Calculated properties

| Crystal | Space group | Method | Result |
|---|---|---|---|
| hexagonal Hf2ZrO3 | P-62m, No. 189 | r2SCAN | unit-cell volume (Z = 1) 75.24 Å³ |
| tetragonal V2Ru3 | I4/mmm, No. 139 | PBEsol | volume of the conventional unit cell (10 atoms) 133.4 Å³ |
| monoclinic Mg2Al3Si2 | C2/m, No. 12 | r2SCAN | cell volume V 246.1 Å³; number of formula units Z 2 |
| Lu2FeGa8 | P4/mmm | PBE | volume of the unit cell (Z = 1) 195.1 Å³ |